Simulation summary

Within PBEsol, AlCu2InTe4 (I-4, No. 82) is found to have a unit cell volume of 451.6 Å³ and a number of formula units Z of 2.
AuRh4Ti3 (P4/mmm, No. 123) was studied in r2SCAN, where its unit cell volume equals 119.3 Å³ and its number of formula units Z equals 1.
NpPtSn (F-43m, No. 216) was studied in r²SCAN+rVV10, where its unit cell volume equals 295.7 Å³ and its number of formula units Z equals 4.
Within PET-OMat-S (machine-learned potential), Nb2ReZn (P4/mmm, No. 123) is found to have a volume of the conventional unit cell (Z = 1) of 66.02 Å³.